First-principles data

Crystal, Symmetry, Theory, Remark, Result
Ru₃Ni₂, "Cmmm, No. 65", DFT-PBEsol, -, unit-cell volume (Z = 2) 122.5 Å³
Ag₂CdGeSeTe₃, "Cm, No. 8", MACE-MPA-0 (machine-learned potential), -, conventional cell volume (Z = 2) 510.0 Å³
BaAuSi, P63/mmc, DFT-r2SCAN, -, cell volume 163.2 Å³; number of formula units Z 2; volume per atom 27.20 Å³
rock-salt ScN, Fm-3m, AM05, -, cell volume (8 atoms) 89.58 Å³
C₄₂H₂₄N₁₆O₂, "P1̄, No. 2", r2SCAN+rVV10, doubtful: the cell isn't fully relaxed, cell volume V (Z = 1) 869.0 Å³
In₂BNSb₂, "Cm, No. 8", r2SCAN+SOC, -, volume of the conventional unit cell 264.4 Å³; number of formula units Z 2
LiScAuAl, "F4̄3m, No. 216", rev-vdW-DF2, -, unit cell volume (16 atoms) 262.2 Å³
MgBCH, P2/c, DFT-r2SCAN, -, unit cell volume 306.2 Å³; number of formula units Z 8
Li₂CuNbS₄, "P4̄2m, No. 111", DFT-r2SCAN, -, unit cell volume (8 atoms) 201.8 Å³
NaH (sodium hydride), "Fm3̄m, No. 225", DFT-PBEsol, -, cell volume V 110.0 Å³; number of atoms in the cell 8
TlAc₃O₆, "Cmc2₁, No. 36", DFT-r2SCAN, -, conventional cell volume (Z = 4) 734.4 Å³
SnSe (tin selenide), "P6₃mc, No. 186", DFT (LDA), -, unit-cell volume 128.5 Å³; number of atoms in the cell 4; volume per atom 32.13 Å³